First-principles data

Formula, Symmetry, Case, Method, Remark, Result
Au2InSb, "Pm, No. 6", -, r2SCAN, -, elastic constant (C11) 107 GPa; elastic constant (C12) 82.1 GPa; elastic constant (C13) 57.0 GPa; elastic constant (C22) 93.8 GPa; elastic constant (C23) 57.6 GPa; elastic constant (C33) 138 GPa
LuCu6O8, "Fm-3m, No. 225", -, r²SCAN+U+rVV10, the magnetic order is undecided, largest atomic moment 0.63 μB; magnetisation 0.06 T; lead of parallel spins over the best other order -33 meV per magnetic atom
LaRh2In, P4/mmm, -, r2SCAN, -, states at the Fermi level per eV per atom of its element (La 5d) 0.12; states at the Fermi level per eV per atom of its element (La 4f) 0.025; states at the Fermi level per eV per atom of its element (Rh 4d) 0.16; states at the Fermi level per eV per atom of its element (In 5s) 0.10; states at the Fermi level per eV per atom of its element (In 5p) 0.23
beta-GeSe2, P21/c, "N on Se's site, site 4e at 0.43 0.17 0.4", r²SCAN+rVV10 with HSE06 band edges, -, emission width at 300 K (electron capture at charge 0) 0.37 eV